First-principles data

formula	symmetry	case	method	result
anorpiment (As₂S₃)	P1̄	sulfur-on-arsenic antisite defect, Wyckoff position 2i (0.19, 0.83, 0.16), at the chemical potential limit that most favours the defect	r²SCAN+rVV10 with HSE06 band edges	defect formation energy with EF halfway between the VBM and CBM 1.14 eV
C₆H₉KO₈	P2₁	-	r²SCAN+rVV10 shifted to the HSE06 gap	refractive index at 589 nm for light polarized at 41° to a 1.53; principal refractive index at 589 nm (axis inclined 42° to c) 1.63; refractive index along the b axis at 589 nm 1.64
zinc-blende ZnS	F4̄3m	sulfur-vacancy-assisted migration of sulfur-site oxygen, q = 0	HSE06	3D migration barrier 2.94 eV
RuMg₂Er₂	I4/mmm	-	r2SCAN	mean atomic volume 23.1 Å3/atom
ZnCa₃O	Pm3̄m	-2% biaxial strain parallel to (110)	r2SCAN	mean atomic volume 21.5 Å3/atom
Cd3ZnO4	P-43m	-	LDA	wavenumber of the lowest-lying optical phonon at the Brillouin zone centre (negative if imaginary) 73.23 cm-1
Y2Pt4Zn3Ga	P-4m2	-	r2SCAN	Vzz(Y) 3.76 ×10²¹ V/m²; asymmetry parameter η of the Y EFG tensor 0.03; Vzz(Ga) -2.53 ×10²¹ V/m²; asymmetry parameter η of the Ga EFG tensor 0.00; Ga quadrupolar coupling constant CQ (absolute value) 10.5 MHz; highest ν_NQR(Ga) 5.23 MHz
antifluorite Rb₂Se	Fm3̄m	absolute temperature 300 K	r²SCAN+rVV10	cubic anharmonicity of the forces at classical thermal amplitudes as a percentage of the harmonic term 30; Γ_4ph as a percentage of Γ_total for heat-carrying phonons 16; tunnelling contribution as a percentage of thermal conductivity 3
NpPa₃Cs₂O₁₂	R3̄m	neptunium-237 Mössbauer spectra	r2SCAN	Np Mössbauer shift δ (w.r.t. NpAl₂) -84 mm/s; Np Mössbauer quadrupole coupling constant e²qQ 18.82 mm/s; Vzz(Np) 9.62 ×10²¹ V/m²; asymmetry parameter η of the Np EFG tensor 0.00
Mo₂TiSe₂S₄	P3m1	-	r²SCAN+rVV10	density of states at the Fermi level 0.048 per eV per atom
double perovskite ScBa₂SbO₆	-	absolute temperature 300 K	r2SCAN	frequency at 50% cumulative lattice thermal conductivity 70 cm-1; frequency at 90% cumulative lattice thermal conductivity 229 cm-1
PaBa₂K₃O₆	C2/m	-	r2SCAN	K 3p orbital occupancy per atom 6.0; potassium 3p band centre (filled states only, valence band top at zero) -12.63 eV; Ba 5p orbital occupancy per atom 5.9; barium 5p band centre (filled states only, valence band top at zero) -10.64 eV; Pa 6d orbital occupancy per atom 1.7; protactinium 6d band centre (filled states only, valence band top at zero) -2.00 eV